## SrC₂ (strontium acetylide) (C2/m)
diffusion Monte Carlo on cohesion (with LDA's fixed nodes) results
cohesive energy by diffusion Monte Carlo: 5.82 eV per atom